At the DFT (r2SCAN) level, TbTmCu₂O₂Se₂ (P4mm, #99) shows a unit cell volume (8 atoms) of 129.0 Å³.

At the vdW-DF2 level, CoNi₅ (Cmmm, #65) shows a unit cell volume (Z = 2) of 140.7 Å³ and a volume per atom of 11.73 Å³.

At the DFT (r2SCAN) level, ErMoN₂ (R-3m, #166) (remark: not the ground state; doubtful: the cell isn't fully relaxed) shows a conventional cell volume (hexagonal axes, Z = 3) of 139.6 Å³ and a volume per atom of 11.63 Å³.

At the DFT (r2SCAN) level, CdSn₃Te₄ (Pm-3m, #221) shows a unit cell volume of 248.6 Å³ and a number of atoms in the cell of 8.